Compound & Symmetry & Functional & Result \\
\hline
C26H26Br2CuN6O2S2 & P-1 & r²SCAN+rVV10 & number of electrons in occupied 4p states per Br atom 5.7; bromine 4p band centre (filled states only, valence band top at zero) -1.22 eV \\
trigonal HgInTeI & P3m1, trigonal & r²SCAN+rVV10 & number of electrons in occupied 5d states per Hg atom 10; mercury 5d band centre (filled states only, valence band top at zero) -6.70 eV; number of electrons in occupied 5s states per In atom 1.3; indium 5s band centre (filled states only, valence band top at zero) -5.56 eV; number of electrons in occupied 5p states per In atom 1.9; number of electrons in occupied 5s states per Te atom 1.7 \\
triclinic C$_{30}$H$_{28}$N$_6$NiO$_4$S$_2$ & P-1, triclinic & r²SCAN+rVV10 & number of electrons in occupied 2p states per C atom 2.7; carbon 2p band centre (filled states only, valence band top at zero) -5.85 eV; number of electrons in occupied 2p states per O atom 4.3; oxygen 2p band centre (filled states only, valence band top at zero) -6.03 eV; number of electrons in occupied 3p states per S atom 4.3; sulfur 3p band centre (filled states only, valence band top at zero) -2.90 eV \\
Cs4Au3Tl & Pmm2 & r2SCAN & number of electrons in occupied 5p states per Cs atom 6.0; occupied Cs 5p band center relative to the Fermi level -10.39 eV; number of electrons in occupied 5d states per Au atom 9.9; occupied Au 5d band center relative to the Fermi level -3.92 eV; number of electrons in occupied 6s states per Tl atom 1.8; occupied Tl 6s band center relative to the Fermi level -6.62 eV \\
C12H8N2O7S & Cc & r²SCAN+rVV10 & number of electrons in occupied 2p states per C atom 2.8; carbon 2p band centre (filled states only, valence band top at zero) -4.27 eV; number of electrons in occupied 1s states per H atom 0.7; hydrogen 1s band centre (filled states only, valence band top at zero) -5.31 eV; number of electrons in occupied 2p states per O atom 4.5; oxygen 2p band centre (filled states only, valence band top at zero) -3.21 eV \\
triclinic La$_7$Nb$_3$W$_4$O$_{30}$ & P-1, triclinic & r2SCAN & number of electrons in occupied 5d states per La atom 1.0; lanthanum 5d band centre (filled states only, valence band top at zero) -2.68 eV; number of electrons in occupied 4f states per La atom 0.2; lanthanum 4f band centre (filled states only, valence band top at zero) -1.61 eV; number of electrons in occupied 4d states per Nb atom 2.5; niobium 4d band centre (filled states only, valence band top at zero) -3.08 eV \\
hexagonal ordered Cu$_3$Sn$_{0.5}$Ge$_{0.5}$ & P-6m2, hexagonal & r2SCAN & number of electrons in occupied 3d states per Cu atom 9.8; occupied Cu 3d band center relative to the Fermi level -3.36 eV; number of electrons in occupied 5s states per Sn atom 1.5; occupied Sn 5s band center relative to the Fermi level -8.30 eV; number of electrons in occupied 5p states per Sn atom 3.4; occupied Sn 5p band center relative to the Fermi level -4.12 eV \\
monoclinic Y$_5$GaS$_5$ & C2/m, monoclinic & r2SCAN & number of electrons in occupied 4d states per Y atom 1.9; number of electrons in occupied 4s states per Ga atom 1.2; occupied Ga 4s band center relative to the Fermi level -5.90 eV; number of electrons in occupied 4p states per Ga atom 2.6; occupied Ga 4p band center relative to the Fermi level -0.85 eV; number of electrons in occupied 3p states per S atom 4.7 \\
RuHfCa2O6 & P2_1/c & r2SCAN & number of electrons in occupied 5d states per Hf atom 1.8; occupied Hf 5d band center relative to the Fermi level -5.05 eV; number of electrons in occupied 4d states per Ru atom 5.8; occupied Ru 4d band center relative to the Fermi level -4.07 eV; number of electrons in occupied 2p states per O atom 5.1; occupied O 2p band center relative to the Fermi level -4.18 eV \\
orthorhombic Ca$_3$Ga$_4$O$_9$ & Cmm2, orthorhombic & r2SCAN & number of electrons in occupied 4s states per Ga atom 0.5; gallium 4s band centre (filled states only, valence band top at zero) -5.31 eV; number of electrons in occupied 4p states per Ga atom 0.8; gallium 4p band centre (filled states only, valence band top at zero) -3.12 eV; number of electrons in occupied 2p states per O atom 5.1; oxygen 2p band centre (filled states only, valence band top at zero) -1.96 eV \\
orthorhombic Zr$_2$TaRu$_3$ & Cmmm, orthorhombic & r2SCAN & number of electrons in occupied 4d states per Zr atom 2.9; occupied Zr 4d band center relative to the Fermi level -3.34 eV; number of electrons in occupied 5d states per Ta atom 3.7; occupied Ta 5d band center relative to the Fermi level -3.60 eV; number of electrons in occupied 4d states per Ru atom 7.3; occupied Ru 4d band center relative to the Fermi level -3.31 eV \\
La2Pt4CuAs3 & P-4m2 & r2SCAN & number of electrons in occupied 5d states per La atom 2.2; occupied La 5d band center relative to the Fermi level -2.97 eV; number of electrons in occupied 4f states per La atom 0.2; occupied La 4f band center relative to the Fermi level -2.18 eV; number of electrons in occupied 5d states per Pt atom 8.9; occupied Pt 5d band center relative to the Fermi level -3.71 eV \\